PBE gives Al₂BaTe₄ [Cccm, No. 66] a total magnetization per formula unit of 0.00 μB.